Task: estimate the DFT-r2SCAN result for Hf2Zr7 (P-62m).
Answer: width of hyperbolic range 0.00 eV and mean interband ε2 from 800 to 2500 nm 47

Task: estimate the DFT-r2SCAN result for Y6PSe5 (C2/m).
Answer: width of hyperbolic range 0.00 eV and mean interband ε2 from 800 to 2500 nm 30

Task: estimate the DFT-r2SCAN result for Zr5Sb3As (P63/mcm).
Answer: width of hyperbolic range 0.00 eV and mean interband ε2 from 800 to 2500 nm 41

Q: What does DFT-r2SCAN give for HfTiZn6 (P-6m2)?
A: The width of hyperbolic range is 0.00 eV and the mean interband ε2 from 800 to 2500 nm is 33.

Task: estimate the DFT-r2SCAN result for Ca4YAu5 (P4/mmm).
Answer: width of hyperbolic range 0.00 eV and mean interband ε2 from 800 to 2500 nm 15

Q: What does DFT-r2SCAN give for YMgAl4 (P-3m1)?
A: The width of hyperbolic range is 0.00 eV and the mean interband ε2 from 800 to 2500 nm is 67.

Task: estimate the DFT-r2SCAN result for SrCa2Mg2Ga2 (R-3m).
Answer: width of hyperbolic range 0.00 eV and mean interband ε2 from 800 to 2500 nm 21

Task: estimate the DFT-r2SCAN result for Ca3Zn2Ga (P4/mmm).
Answer: width of hyperbolic range 0.00 eV and mean interband ε2 from 800 to 2500 nm 21

Task: estimate the DFT-r2SCAN result for Mg2Ni3P (P63/mmc).
Answer: width of hyperbolic range 0.00 eV and mean interband ε2 from 800 to 2500 nm 42

Task: estimate the DFT-r2SCAN result for Ni8Al2P (Immm).
Answer: width of hyperbolic range 0.00 eV and mean interband ε2 from 800 to 2500 nm 45

Task: estimate the DFT-r2SCAN result for LaPdPtZn2 (Imm2).
Answer: width of hyperbolic range 0.00 eV and mean interband ε2 from 800 to 2500 nm 50

Q: What does DFT-r2SCAN give for Ca2BN2 (I4/mmm)?
A: The width of hyperbolic range is 0.19 eV and the mean interband ε2 from 800 to 2500 nm is 5.7.

Task: estimate the DFT-r2SCAN result for Mg4Pt2Cu (R-3m).
Answer: width of hyperbolic range 0.00 eV and mean interband ε2 from 800 to 2500 nm 42

Task: estimate the DFT-r2SCAN result for Sr3In9Ge2 (Immm).
Answer: width of hyperbolic range 0.00 eV and mean interband ε2 from 800 to 2500 nm 54

Task: estimate the DFT-r2SCAN result for Ca6ZnIn (I4/mmm).
Answer: width of hyperbolic range 0.00 eV and mean interband ε2 from 800 to 2500 nm 33

Task: estimate the DFT-r2SCAN result for anti-cotunnite dimagnesium stannide.
Answer: width of hyperbolic range 0.03 eV and mean interband ε2 from 800 to 2500 nm 12

Task: estimate the DFT-r2SCAN result for Y12Ni5Ga (Immm).
Answer: width of hyperbolic range 0.00 eV and mean interband ε2 from 800 to 2500 nm 38

Q: What does DFT-r2SCAN give for Ca2Pd2Sn3 (C2/m)?
A: The width of hyperbolic range is 0.00 eV and the mean interband ε2 from 800 to 2500 nm is 29.

Task: estimate the DFT-r2SCAN result for Sr2Pd3Ga4Si (P-4m2).
Answer: width of hyperbolic range 0.00 eV and mean interband ε2 from 800 to 2500 nm 41

Task: estimate the DFT-r2SCAN result for Ba2Zn3Ga (Cm).
Answer: width of hyperbolic range 0.00 eV and mean interband ε2 from 800 to 2500 nm 31

Task: estimate the DFT-r2SCAN result for Ca3Ni2In3 (C2/m).
Answer: width of hyperbolic range 0.00 eV and mean interband ε2 from 800 to 2500 nm 33

Task: estimate the DFT-r2SCAN result for MgIn2Ga9 (P4/mmm).
Answer: width of hyperbolic range 0.00 eV and mean interband ε2 from 800 to 2500 nm 84

Task: estimate the DFT-r2SCAN result for SrNi6As2 (P4/mmm).
Answer: width of hyperbolic range 0.00 eV and mean interband ε2 from 800 to 2500 nm 39

Task: estimate the DFT-r2SCAN result for NbO2 (niobium(IV) oxide) (C2).
Answer: width of hyperbolic range 0.39 eV and mean interband ε2 from 800 to 2500 nm 6.2